Calculated properties

DFT-r2SCAN gives RhPdBi (P4/nmm) an electronic density of states at the Fermi level N(EF) of 0.27 per eV per atom. DFT-r2SCAN predicts that YNi4Al8 (I4/mmm) has an electronic density of states at the Fermi level N(EF) of 0.33 per eV per atom. DFT-r2SCAN predicts that Mn3RuRh12 (P4/mmm) has an electronic density of states at the Fermi level N(EF) of 1.00 per eV per atom. DFT-r2SCAN predicts that Y7Ir2Bi2 (Imm2) has an electronic density of states at the Fermi level N(EF) of 0.49 per eV per atom. DFT-r2SCAN predicts that V3MoCr2 (P4/mmm) has an electronic density of states at the Fermi level N(EF) of 0.84 per eV per atom. DFT-r2SCAN gives WMnCo2 (P4/mmm) an electronic density of states at the Fermi level N(EF) of 0.65 per eV per atom. DFT-r2SCAN gives La2NiSi2 (C2/m) an electronic density of states at the Fermi level N(EF) of 0.44 per eV per atom. DFT-r2SCAN predicts that Y3PdSe2 (Fddd) has an electronic density of states at the Fermi level N(EF) of 0.50 per eV per atom. r2SCAN+rVV10 predicts that LaAg8Te6 (R-3) has an electronic density of states at the Fermi level N(EF) of 0.35 per eV per atom. DFT-r2SCAN gives La8NiSn2 (C2/m) an electronic density of states at the Fermi level N(EF) of 0.84 per eV per atom. DFT-r2SCAN gives Ti3Nb2Zn3 (Immm) an electronic density of states at the Fermi level N(EF) of 0.70 per eV per atom. DFT-r2SCAN predicts that Ti2FeCoIr2In2 (P-4m2) has an electronic density of states at the Fermi level N(EF) of 0.45 per eV per atom. DFT-r2SCAN predicts that V2Pd2Pt (Cmmm) has an electronic density of states at the Fermi level N(EF) of 0.80 per eV per atom. DFT-r2SCAN gives PrCu4Al8 (I4/mmm) an electronic density of states at the Fermi level N(EF) of 0.24 per eV per atom. DFT-r2SCAN predicts that Ti2CrGe6 (C222) has an electronic density of states at the Fermi level N(EF) of 0.31 per eV per atom. DFT-r2SCAN predicts that B2 RhGa has an electronic density of states at the Fermi level N(EF) of 0.30 per eV per atom.